Computed values

At the HSE level, CaB2C2 in Pbcn shows a calculated smallest direct gap of 0.77 eV.
According to GGA-PBEsol, Yb2AlSi2 in P4/mbm has a PBEsol orientation-averaged coefficient of linear thermal expansion α at 300 K in the full quasiharmonic approximation of 13.6 ppm/K and a proportion of the expansion from γ > 0 modes offset by γ < 0 modes at 300 K in PBEsol of 0.0 %.
At the r²SCAN level, 211 MAX phase Ti2AlC shows a ΔEf of -0.8 eV/atom.
At the r²SCAN, of the electrons alone, at long wavelengths level, Rb2GeBr2Cl2 in I4/mmm shows a refractive index anisotropy (Δn) of 0.671 and a refractive index of 2.185.